{"formula": "rhombohedral As4Te3", "sg": "R-3m", "case": "+1.2% biaxial strain in the (0001) plane", "xc": "rev-vdW-DF2", "density of electronic states g(E) within roughly 0.2 eV on either side of the Fermi level [states/eV per atom]": 0.089, "energy relative to the unstrained structure [meV per atom]": 2.149, "average in-plane stress (tensile positive) [GPa]": 1.110}
{"formula": "RuO(PO4)", "sg": "C2/c", "xc": "r²SCAN", "bulk elastic modulus [GPa]": 88}
{"formula": "triclinic K2Zn(NH2)4 (potassium tetraamidozincate)", "sg": "P-1", "xc": "r²SCAN", "energy separation ΔE to the next valence band [eV]": 0.05}
{"formula": "monoclinic CrPdTe4", "sg": "P2/m", "xc": "PBEsol+DMFT", "largest persistent d-electron local moment in the paramagnet [μB]": 3.289, "largest instantaneous d-shell magnetic moment [μB]": 3.518}
{"formula": "amorphous Fe–Ta–Si alloy (65 at.% Fe, 18 at.% Ta and 17 at.% Si)", "xc": "r²SCAN", "remark": "a learned potential made the glass", "dens. [g/cm^3]": 9.483, "average number of nearest neighbors per atom": 12.475, "average bond length [Å]": 2.641, "energy of formation from the elements [eV per atom]": -0.042}
{"formula": "tetragonal Al2CuIr2MnZr2", "sg": "P-4m2", "xc": "r²SCAN", "G [GPa]": 46.7, "Young's modulus E [GPa]": 128, "ν": 0.37, "crystallographic density Dx [g/cm^3]": 9.74, "incompressibility K [GPa]": 166, "A^U": 1.5}
{"formula": "triclinic AsSe2Te", "sg": "P1", "case": "hole-type charge carriers", "xc": "r²SCAN + SOC", "remark": "The undoped crystal's own electrons and holes change the coefficient by 10 μV/K or more up to 10¹⁸ per cm³ at 900 K, and the second set's often at heavier doping and lower temperature too. Those values hang on the gap, and on giving electrons and holes the same relaxation time. r2SCAN usually makes a gap too narrow. HSE06 gives these bands a gap of 1.35 eV", "S at carrier concentration 1e+18 cm⁻³ and T = 300 K [μV K⁻¹]": 521, "S at carrier concentration 1e+19 cm⁻³ and T = 300 K [μV K⁻¹]": 325, "S at carrier concentration 1e+20 cm⁻³ and T = 300 K [μV K⁻¹]": 148, "S at carrier concentration 1e+21 cm⁻³ and T = 300 K [μV K⁻¹]": 40}
{"formula": "orthorhombic Mn (manganese)", "sg": "Cmcm", "xc": "r²SCAN", "E_form [eV per atom]": 0.0, "expt.": "Mn (β, P4332): formation enthalpy = 2 kJ/mol (298 K)"}
{"formula": "tetragonal NiPd9Zn2", "sg": "P4/mmm", "xc": "r²SCAN + SOC", "net spin magnetization [T]": 0.14}
{"formula": "RbCuCaS2", "sg": "Cmme", "xc": "AM05", "mean atomic volume [Å³ per atom]": 29}
{"formula": "triclinic In2SeTe3Zn", "sg": "P1", "xc": "r²SCAN+rVV10", "energy above the ground-state hull [meV per atom]": 9, "energy of cohesion [eV per atom]": 2.99, "crystallographic density Dx [g/cm^3]": 5.65, "E_form (SOC) [eV per atom]": -0.525}
{"formula": "tetragonal Au2GaLa2", "sg": "P4/mbm", "xc": "r²SCAN", "unit cell dimension a [Å]": 8.014, "unit-cell edge length c [Å]": 4.019, "crystallographic density Dx [g/cm^3]": 9.540, "avg. NN distance rNN [Å]": 2.971, "min. internuclear distance [Å]": 2.853}
{"formula": "ZnAl2SiN4", "sg": "Pm", "xc": "DFT-LDA", "mean atomic volume [Å³ per atom]": 10}
{"formula": "monoclinic S2Ta3Te4", "sg": "C2/m", "xc": "r²SCAN+rVV10", "bulk elastic modulus [GPa]": 34}
{"formula": "monoclinic NdO5Ru2", "sg": "C2/c", "xc": "r²SCAN", "E_form [eV per atom]": -1.9}
{"formula": "monoclinic FeHf2Sb", "sg": "P21/m", "xc": "r²SCAN", "second-order elastic constant C46 [GPa]": 14.0}